Calculated properties

Mo2WO6 (#162) by r2SCANh => calculated band gap Eg 1.1 eV
Cs2SiP2 (#72) by r2SCAN+rVV10 => calculated band gap Eg 1.6 eV